Calculated properties

- Cm₂Cu₂I in P6̄m2, hexagonal: r2SCAN+rVV10 heat of formation with spin-orbit effects included -0.546 eV atom⁻¹, electronic density of states N(E_F) with SO coupling 0.46 per eV per atom
- Cm₂Sb in I4/mmm, tetragonal: r2SCAN+rVV10 heat of formation with spin-orbit effects included -0.851 eV atom⁻¹, electronic density of states N(E_F) with SO coupling 0.57 per eV per atom
- CmFePO in P4/nmm, tetragonal: r²SCAN heat of formation with spin-orbit effects included -1.945 eV atom⁻¹, electronic density of states N(E_F) with SO coupling 0.03 per eV per atom